First-principles data

Crystal & Space group & System & Theory & Result & expt. \\
\hline
GeP3 & R-3m & - & r2SCAN & Ge 4s projected DOS at the Fermi level (states/eV per Ge atom) 0.11; Ge 4p projected DOS at the Fermi level (states/eV per Ge atom) 0.18; P 3p projected DOS at the Fermi level (states/eV per P atom) 0.13 & - \\
CsHg2Li2RbSe4 & Cmm2 & - & vdW-DF3-opt2 & cell volume per atom 29.0 A^3/atom & - \\
cubic F3RbZn & - & - & HSE06 & calculated band gap E_g 6.35 eV & - \\
Ag6Cl5F & C2/m & - & r2SCAN & enthalpy of formation -0.72 eV per atom & - \\
I4/mmm Y2BiO2(001) on P42/mnm SnO2(100) & - & - & r2SCAN+rVV10 & minimum interfacial distance 2.27 Å; dipole potential step across the interface -1.57 eV & - \\
Al2Mg3Y3Zn & P-62m & - & r2SCAN & Y 4d projected DOS at the Fermi level (states/eV per Y atom) 0.72; Zn 3d projected DOS at the Fermi level (states/eV per Zn atom) 0.004; Al 3p projected DOS at the Fermi level (states/eV per Al atom) 0.49 & - \\
Ca2O3Sr & P-3m1 & - & HSE06 & calculated smallest direct gap 5.31 eV; calculated E_gap with SO coupling 4.99 eV & - \\
BaIrO6Te & P312 & - & r2SCAN & F_vib(50 K) 66 meV/atom; F_vib(100 K) 64 meV/atom; F_vib(200 K) 53 meV/atom; F_vib(298 K) 34 meV/atom; F_vib(600 K) -58 meV/atom; F_vib(1000 K) -235 meV/atom & - \\
Ag4Ba2Ge3In & P-4m2 & - & r2SCAN & optical absorption per unit volume of a small spherical particle in water between 400 and 700 nm 27 μm²/μm³; optical absorption per unit volume of a small spherical particle in water between 700 and 1350 nm 6.6 μm²/μm³ & - \\
CsGaS3 & P21/c & at T = 300 K & r2SCAN+rVV10 & intragranular κ_lat along the a axis (grain size 100 nm) 0.40 W/(m·K); grain-interior phonon thermal conductivity parallel to b at 100 nm grain size 0.40 W/(m·K); κ_L along c in a single 100 nm grain 0.76 W/(m·K) & - \\
Au2MnZn2 & C2/m & - & r2SCAN with spin–orbit coupling & orbital magnetic moment of gold with spins along the b axis 0.018 Bohr magnetons & - \\
As2La6S3Si & C2/m & - & r2SCAN+rVV10 & imaginary part of the dielectric constant due to interband transitions at 0.5 eV 2.8; imaginary part of the dielectric constant due to interband transitions at 0.75 eV 2.0; imaginary part of the dielectric constant due to interband transitions at 1 eV 2.4; imaginary part of the dielectric constant due to interband transitions at 1.25 eV 4.6; imaginary part of the dielectric constant due to interband transitions at 1.5 eV 5.1; imaginary part of the dielectric constant due to interband transitions at 2 eV 4.3 & - \\
Mg2Pt & I4/mcm & neutral Pt vacancy & r2SCAN & vacancy-induced change in total magnetic moment 0.00 Bohr magnetons & - \\
Be3Al2Si6O18 & P6/mcc & - & HSEsol & orientation-averaged shear modulus G 79.0 GPa; polycrystalline Young's modulus E 208 GPa; isotropic Poisson's ratio 0.319; elastic stiffness c11 318 GPa; elastic stiffness c12 138 GPa; elastic stiffness c13 129 GPa & shear modulus = 79.2 GPa (beryl, single crystal, 298 K), Poisson's ratio = 0.306 (beryl, single crystal, 298 K, sample of density 2.724 g/cm3, Hill average from single-crystal elastic constants, ultrasonic pulse), C11 = 280 GPa (beryl, single crystal, 298 K), C12 = 123.8 GPa (beryl, single crystal, 298 K), C13 = 118.5 GPa (hexagonal, single crystal, 298 K) \\
R3m ZrCl2(0001)/Pm-3m CsPbBr3(110) heterointerface & - & - & r2SCAN+rVV10 with HSE06 band edges & band offset VBM(film) − VBM(substrate) 0.976 eV; band offset CBM(film) − CBM(substrate) 1.32 eV & - \\
Al8GaRh2 & C2/m & - & r2SCAN & rhodium 4d occupation number per atom 8.5; rhodium 4d band centre (filled states only, Fermi level at zero) -3.42 eV; gallium 4s occupation number per atom 1.0; gallium 4s band centre (filled states only, Fermi level at zero) -6.55 eV; gallium 4p occupation number per atom 2.3; gallium 4p band centre (filled states only, Fermi level at zero) -4.29 eV & - \\